Task: estimate the r²SCAN shifted to the HSE06 gap result for Li3CrH7 (space group Cm).
Answer: energy at which direct absorption first reaches 1 per micrometre 4.10 eV, calculated E<sub>onset</sub> − E<sub>g</sub> 0.11 eV, energy at which direct absorption first reaches 10 per micrometre 4.35 eV, direct absorption coefficient at 589 nm 0.00 per μm and η<sub>max</sub> of an ideal 0.5 μm thick solar cell (direct transitions only) 0.0 %

Task: estimate the r²SCAN+U+rVV10 shifted to the HSE06 gap result for Cl<sub>5</sub>CsFeTl<sub>2</sub> (space group I4/mcm, #140).
Answer: energy at which direct absorption first reaches 1 per micrometre 3.90 eV, calculated E<sub>onset</sub> − E<sub>g</sub> 0.39 eV, energy at which direct absorption first reaches 10 per micrometre 5.23 eV, direct absorption coefficient at 589 nm 0.00 per μm and η<sub>max</sub> of an ideal 0.5 μm thick solar cell (direct transitions only) 0.2 %